Computed values

- delafossite AgInO2 (R-3m): r2SCAN unit cell volume (hexagonal axes, Z = 3) 177.7 Å³
- Sn₂SiC (R3m, #160): rev-vdW-DF2 volume of the conventional unit cell (hexagonal axes, 12 atoms) 244.5 Å³
- Sc₂InGaN₄ (scandium indium gallium nitride) (P4mm, #99): r2SCAN conventional cell volume 90.90 Å³, number of formula units Z 1
- Cu₂SiSe₃ (Cmc2₁, #36): PBEsol unit cell volume 490.0 Å³, number of formula units Z 4
- Cs2MgMn4Sb4 (Amm2): r2SCAN unit cell volume 686.4 Å³, number of atoms in the cell 22, volume per atom 31.20 Å³
- TaNbO₄ (tantalum niobium oxide) (Pmn2₁, #31): MACE-MPA-0 (machine-learned potential) cell volume V 145.9 Å³, number of atoms in the cell 12
- Y₂ZnIn intermetallic (Amm2, #38): r2SCAN cell volume (8 atoms) 205.8 Å³
- ZrIBr (Cm, #8): LDA unit cell volume 326.6 Å³, number of atoms in the cell 12
- CaB₂O₄ (Aea2, #41): PBE unit cell volume (Z = 4) 319.8 Å³, volume per atom 11.42 Å³
- SrLaCoFeO6 (R3): r2SCAN unit cell volume (hexagonal axes, Z = 3) 338.1 Å³
- Zn₈SeS₃Te₄ (C2, #5): Stillinger-Weber (force field) unit cell volume 784.4 Å³, number of formula units Z 2
- Ba₈Cu₃Au₃Zn₂ intermetallic (Fmm2, #42): r2SCAN conventional cell volume (Z = 4) 2175 Å³
- Mg₁₆AuZn₁₂ intermetallic (Cm, #8): r2SCAN cell volume V (Z = 2) 1042 Å³
- Ga₄As₃Sb (Pmm2, #25): r2SCAN unit cell volume (8 atoms) 193.6 Å³, volume per atom 24.19 Å³
- PtAg₆Au₈ intermetallic (R3̄, #148): r2SCAN volume of the unit cell (hexagonal axes, 45 atoms) 794.7 Å³, volume per atom 17.66 Å³
- Ag₄Zn₂TiGeS₈ (C2, #5): PBEsol volume of the conventional unit cell (32 atoms) 670.6 Å³
- VCoNi₂ intermetallic (I4/mmm, #139): r2SCAN conventional cell volume 87.84 Å³, number of atoms in the cell 8
- Rb₂CuAuO₄ (rubidium copper gold oxide) (Amm2, #38): HSE06 conventional cell volume 336.3 Å³, number of atoms in the cell 16
- Sr₂RhAgN (strontium rhodium silver nitride) (P4/mmm, #123): r2SCAN cell volume 111.2 Å³, number of atoms in the cell 5
- Ga₂AlBAs₄ (P4̄2m, #111): r2SCAN unit cell volume 162.6 Å³, number of atoms in the cell 8, volume per atom 20.33 Å³
- SnGe (tin germanide) (P6₃/mmc, #194): PBEsol unit cell volume 93.43 Å³, number of atoms in the cell 4, volume per atom 23.36 Å³
- TiV3Co8Sn4 (Pm-3m): MACE-MPA-0 (machine-learned potential) cell volume V (Z = 1) 217.2 Å³, volume per atom 13.57 Å³
- Ca₂Pt₂Ga intermetallic (C2/m, #12): PET-OMat-S (machine-learned potential) volume of the conventional unit cell 216.6 Å³, number of formula units Z 2
- willemite-II Si3N4 (I-43d): PET-OMat-S (machine-learned potential) unit-cell volume 273.4 Å³, number of formula units Z 4
- Cd₃Zn₃S₂Se₄ (P3m1, #156): PET-OMat-S (machine-learned potential) volume of the unit cell 305.8 Å³, number of formula units Z 1, volume per atom 25.48 Å³
- Tl₄C₂Se₅S (P1, #1): PET-OMat-S (machine-learned potential) (remark: doubtful: it relaxed to a cell whose proportions differ from the given one's by over 8%) unit cell volume (12 atoms) 370.1 Å³, volume per atom 30.84 Å³
- YbCo₂Ga₂ intermetallic (I4/mmm, #139): r²SCAN+rVV10 unit cell volume 156.4 Å³, number of formula units Z 2
- IrPtAl2 (P4/mmm): SevenNet-0 (machine-learned potential) unit cell volume 56.88 Å³, number of formula units Z 1, volume per atom 14.22 Å³
- GaVO₄ (gallium vanadium oxide) (Cmcm, #63): r2SCAN unit cell volume (Z = 4) 274.8 Å³
- Zn₂GaCr₃Te₈ (zinc gallium chromium telluride) (R3̄m, #166): r²SCAN+rVV10 unit cell volume (hexagonal axes) 1110 Å³, number of atoms in the cell 42, volume per atom 26.43 Å³
- Mg₁₀NbV₅O₁₆ (magnesium niobium vanadium oxide) (Cm, #8): r²SCAN+U cell volume V (64 atoms) 620.2 Å³
- Ti₈PbGe₃ (titanium lead germanide) (Imm2, #44): r2SCAN conventional cell volume (24 atoms) 394.4 Å³